With r2SCAN meta-GGA, we obtain for Au1 Cu1 Si2 Sr1 (I4̄m2) a unit cell volume of 185.7 Å³ and a number of atoms in the cell of 10.